Simulation summary

Within r²SCAN, Mo2CoIr2Si4 [Imm2, no. 44] is found to have a volume of the conventional unit cell of 275.4 Å³ and a number of formula units Z of 2.

Within GGA-PBEsol, A-type lutetium oxide [P-3m1, no. 164] is found to have a cell volume V of 62.73 Å³, a number of atoms in the cell of 5 and a volume per atom of 12.55 Å³.

Within GGA-PBE, Pb3CdSSe3 [R3m, no. 160] is found to have a cell volume (hexagonal axes) of 670.7 Å³ and a number of atoms in the cell of 24.

Li2CeN2 [P-3m1, no. 164] was studied in HSE, where its cell volume V (Z = 1) equals 58.89 Å³ and its volume per atom equals 11.78 Å³.

Within r²SCAN, Sr2GeO4 [P21/m] is found to have a cell volume V (Z = 2) of 220.2 Å³ and a volume per atom of 15.73 Å³.

In4Ga2P3As3 [Cm] was studied in DFT-LDA, where its conventional cell volume (Z = 2) equals 592.4 Å³.

Within LDA+U, PbZnBr2I2 [C2/m, no. 12] is found to have a volume of the unit cell of 372.4 Å³, a number of formula units Z of 2 and a volume per atom of 31.03 Å³.

Ta4CrRh [P2/m] was studied in PET-OMat-S (machine-learned potential), where its unit cell volume equals 98.96 Å³, its number of atoms in the cell equals 6 and its volume per atom equals 16.49 Å³.